Calculated properties

DFT (r2SCAN) predicts that ReCoOs<sub>2</sub> (Pmmn) has a magnetic moment of 0.00 μB/formula unit.